{"formula": "La₅AgS₈", "sg": "F4̄3m, #216", "xc": "DFT (r2SCAN)", "cell volume [Å³]": 1701, "number of formula units Z": 4}
{"formula": "AsSeS", "sg": "C2/m, #12", "xc": "DFT (r2SCAN)", "cell volume (12 atoms) [Å³]": 284.5}
{"formula": "Ho₂FeSi₂", "sg": "C2/m, #12", "xc": "DFT (PBE)", "cell volume (20 atoms) [Å³]": 372.2}
{"formula": "Nb₂Fe", "sg": "I4/mmm, #139", "xc": "SevenNet-0 (machine-learned potential)", "remark": "doubtful: it relaxed to a cell whose proportions differ from the given one's by over 8%", "cell volume [Å³]": 94.20, "number of formula units Z": 2}